r2SCAN+U run on Ag2V2F15 [C2/m] finished: conventional cell volume (38 atoms) = 614.8 Å³
DFT (PBEsol) run on BaCr4InO7 [#216] finished: conventional cell volume = 677.9 Å³, number of atoms in the cell = 52
DFT (PBEsol) run on Ba3SSe2 [Immm] finished: volume of the unit cell (12 atoms) = 407.5 Å³, volume per atom = 33.96 Å³
revPBE+D3 run on Bi2Mo2O9 [P21/c] (remark: D3 may have made this false) finished: conventional cell volume = 1550 Å³, number of atoms in the cell = 104
r2SCAN0 run on Ca8NiPt7F48 [#148] finished: volume of the conventional unit cell (hexagonal axes) = 2796 Å³, number of atoms in the cell = 192
hybrid DFT (HSE06) run on LiGaS2 [#122] finished: unit-cell volume (16 atoms) = 319.4 Å³
DFT (PBEsol) run on In3AlN4 [#6] finished: conventional cell volume = 112.7 Å³, number of formula units Z = 1, volume per atom = 14.09 Å³
DFT (r2SCAN) run on CuAu-I-type Ga2SbAs finished: unit cell volume = 102.9 Å³, number of atoms in the cell = 4
r2SCAN+rVV10 run on RbCaBrCl2 [#99] finished: unit cell volume = 161.4 Å³, number of formula units Z = 1
DFT (r2SCAN) run on Sr2SmMgN3 [#4] finished: cell volume = 249.6 Å³, number of atoms in the cell = 14
r2SCAN+rVV10 run on La2Ni2Cu [Immm] finished: cell volume V (Z = 2) = 192.4 Å³
DFT (PBEsol) run on Li2CuCl3 [#164] finished: cell volume (6 atoms) = 97.37 Å³, volume per atom = 16.23 Å³
DFT (r2SCAN) run on In3TiSn2N2 [#156] finished: volume of the unit cell (Z = 1) = 157.3 Å³
DFT (r2SCAN) run on MgLaIrGe2 [I-4m2] finished: unit-cell volume = 196.7 Å³, number of formula units Z = 2, volume per atom = 19.67 Å³
PET-MAD-S 1.6 (machine-learned potential) run on RaSiCl6 [#148] finished: unit cell volume (hexagonal axes) = 606.6 Å³, number of atoms in the cell = 24, volume per atom = 25.28 Å³
DFT (r2SCAN) run on Zr4GaAl [#124] finished: cell volume V (12 atoms) = 248.3 Å³
LAK run on ScAgCuZn [#216] finished: cell volume V (Z = 4) = 272.4 Å³
DFT (PBEsol) run on BaAu2GeS2Se2 [#18] finished: unit-cell volume (16 atoms) = 408.2 Å³
DFT (PBE) run on InGaAlSb3 [#156] finished: unit cell volume = 391.7 Å³, number of formula units Z = 2
DFT (PBEsol) run on Dy4Pt4BiSb3 [#215] finished: unit cell volume (12 atoms) = 283.3 Å³
CHGNet 0.3.0 (machine-learned potential) run on LuNi2B2C [#139] finished: unit cell volume (Z = 2) = 125.3 Å³, volume per atom = 10.44 Å³
PET-OMAD-S (machine-learned potential) run on PtPdSi2 [Pmc21] finished: volume of the unit cell (8 atoms) = 117.7 Å³
r2SCAN+rVV10 run on Ta2MoRh [P4/mmm] finished: unit cell volume (Z = 1) = 64.51 Å³
r2SCAN+rVV10 run on SrMg [#221] finished: unit-cell volume (2 atoms) = 73.06 Å³
r2SCAN+D3(BJ) run on FrAuS [#63] finished: cell volume (12 atoms) = 414.0 Å³, volume per atom = 34.50 Å³
r2SCAN+D3(BJ) run on Ga3Al4Sb7 [#160] finished: unit cell volume (hexagonal axes) = 1208 Å³, number of atoms in the cell = 42
MACE-MPA-0+D3(BJ) (machine-learned potential) run on K3NaTe4O10 [Pm] finished: unit cell volume = 371.0 Å³, number of formula units Z = 1, volume per atom = 20.61 Å³
PET-MAD-S 1.6 (machine-learned potential) run on rock-salt PbS finished: cell volume (8 atoms) = 214.2 Å³
AM05 run on MgYGe [I4/mmm] finished: conventional cell volume (Z = 4) = 262.7 Å³
DFT (r2SCAN) run on TlSi24As8 [#164] finished: cell volume = 783.1 Å³, number of formula units Z = 1, volume per atom = 23.73 Å³
vdW-DF-C09 run on Pd3Ir2PtGe3 [#6] finished: unit cell volume = 136.0 Å³, number of atoms in the cell = 9
r2SCAN+rVV10 run on Pb3Sb2O8 [#12] finished: cell volume = 415.2 Å³, number of atoms in the cell = 26